Computed values

Task: estimate the r²SCAN+rVV10 result for Bi2GeSe4 (#166).
Answer: cell volume V (hexagonal axes) 567.2 Å³ and number of formula units Z 3

Task: estimate the SevenNet-l3i5 (machine-learned potential) result for Ta2AsP (P-6m2).
Answer: cell volume (4 atoms) 67.71 Å³ and volume per atom 16.93 Å³